At the r2SCAN meta-GGA level, Mn$_5$Ge$_3$B (space group P6$_3$/mcm, #193) shows a unit-cell volume (Z = 2) of 223.2 Å³.
At the PBE+D3(BJ) level, AlB$_2$As$_3$ (space group P$\bar{6}$m2, #187) shows a volume of the unit cell of 209.8 Å³ and a number of formula units Z of 2.
According to GGA-PBEsol, Cs2TaSI5 (space group I4mm) has a unit cell volume of 715.7 Å³, a number of formula units Z of 2 and a volume per atom of 39.76 Å³.
At the PBE+D3(BJ) level, zinc-blende cadmium sulfide shows a volume of the unit cell of 202.3 Å³, a number of formula units Z of 4 and a volume per atom of 25.29 Å³.
According to r2SCAN+rVV10, NbS (niobium monosulfide) (space group P$\bar{6}$m2, #187) has a cell volume (2 atoms) of 31.02 Å³.
At the r2SCAN+rVV10 level, C16H15N3O2S (space group P-1) shows a volume of the conventional unit cell of 691.2 Å³, a number of formula units Z of 2 and a volume per atom of 9.340 Å³.
According to rev-vdW-DF2, Na2CuP (space group Cmcm) has a unit-cell volume (Z = 4) of 311.7 Å³.
According to vdW-DF-C09, SnCuO2 (space group P4mm) (remark: doubtful: it relaxed to a cell whose proportions differ from the given one's by over 8%) has a conventional cell volume of 56.76 Å³ and a number of atoms in the cell of 4.
At the HSE06 hybrid DFT level, PbGe$_2$S$_2$Se (space group Cmc2$_1$, #36) shows a conventional cell volume (Z = 4) of 649.3 Å³ and a volume per atom of 27.05 Å³.
According to r2SCAN+D3(BJ), PtSnSSe$_3$ (space group Cm, #8) has a unit cell volume (12 atoms) of 276.1 Å³ and a volume per atom of 23.01 Å³.
According to GGA-PBEsol, RhKSe$_2$ (space group P$\bar{3}$m1, #164) has a cell volume V (Z = 1) of 90.49 Å³ and a volume per atom of 22.62 Å³.
According to GGA-PBE, ZrHfBa$_2$O$_6$ (space group P4/mmm, #123) has a unit-cell volume of 150.0 Å³ and a number of atoms in the cell of 10.
At the r2SCAN meta-GGA level, Ge$_5$Si$_3$C$_2$ (space group R3m, #160) shows a cell volume V (hexagonal axes) of 523.7 Å³ and a number of formula units Z of 3.
According to r2SCAN+rVV10, CdRbAs (space group P6$_3$/mmc, #194) has a unit cell volume of 188.6 Å³ and a number of formula units Z of 2.
According to r2SCAN+rVV10, Tl$_5$Cs$_2$SbF$_{10}$ (space group P1, #1) has a cell volume V of 405.0 Å³ and a number of formula units Z of 1.
At the GGA-PBE level, NbTaNa$_2$O$_6$ (space group Fm$\bar{3}$m, #225) shows a volume of the conventional unit cell of 503.2 Å³ and a number of atoms in the cell of 40.
According to HSE06 hybrid DFT, TiS$_2$ (titanium disulfide) (space group P2$_1$/c, #14) has a unit cell volume (Z = 4) of 211.8 Å³.
At the rVV10 level, Cd$_2$I$_3$Br (space group Pm, #6) (remark: doubtful: it relaxed to a cell whose proportions differ from the given one's by over 8%) shows a cell volume of 419.6 Å³, a number of atoms in the cell of 12 and a volume per atom of 34.97 Å³.
At the r2SCAN meta-GGA level, NiIrSrP$_2$ (space group I$\bar{4}$m2, #119) shows a cell volume V (10 atoms) of 179.5 Å³ and a volume per atom of 17.95 Å³.
At the r2SCAN meta-GGA level, ZrHf$_3$Ge$_4$ (space group Cm, #8) shows a cell volume (16 atoms) of 292.4 Å³ and a volume per atom of 18.28 Å³.
At the r2SCAN meta-GGA level, Pt$_3$Sb$_2$ (space group Ibam, #72) shows a cell volume V of 386.1 Å³ and a number of formula units Z of 4.
At the r2SCAN+rVV10 level, AlZn$_2$SbTe$_2$ (space group Imm2, #44) shows a volume of the unit cell (12 atoms) of 342.0 Å³ and a volume per atom of 28.50 Å³.
At the GGA-PBEsol level, RhC$_6$N$_6$H$_3$ (space group P$\bar{3}$1m, #162) shows a conventional cell volume of 220.8 Å³ and a number of atoms in the cell of 16.
According to PET-OMAD-S (machine-learned potential), Ag$_3$Pt (space group Pm$\bar{3}$m, #221) has a unit cell volume (Z = 1) of 64.26 Å³.